{"formula": "orthorhombic Ag2 La3 Sn1", "sg": "Cmmm", "case": "Sn-119 Moessbauer spectrometry", "xc": "r²SCAN", "isomer shift at Sn nuclei (CaSnO₃ or SnO₂ standard) [mm/s]": 1.96, "QS(Sn) [mm/s]": -0.46, "EFG V_zz (Sn) [×10²¹ V/m²]": 5.00, "asymmetry parameter of the electric field gradient at Sn": 0.84}
{"formula": "antiperovskite La₃SnC", "case": "Sn-119 Moessbauer spectrometry", "xc": "r²SCAN", "isomer shift at Sn nuclei (CaSnO₃ or SnO₂ standard) [mm/s]": 1.78, "QS(Sn) [mm/s]": 0.00}
{"formula": "CePdSn", "sg": "Pnma", "case": "119Sn Mössbauer spectrum", "xc": "r²SCAN", "isomer shift at Sn nuclei (CaSnO₃ or SnO₂ standard) [mm/s]": 1.79, "QS(Sn) [mm/s]": -0.79, "EFG V_zz (Sn) [×10²¹ V/m²]": 9.57, "asymmetry parameter of the electric field gradient at Sn": 0.05}
{"formula": "tetragonal Co1 Mg1 Sn4", "sg": "P4/mmm", "case": "Sn-119 Moessbauer spectrometry", "xc": "r²SCAN", "isomer shift at Sn nuclei (CaSnO₃ or SnO₂ standard) [mm/s]": 2.20, "QS(Sn) [mm/s]": -1.17, "EFG V_zz (Sn) [×10²¹ V/m²]": 14.0, "asymmetry parameter of the electric field gradient at Sn": 0.16}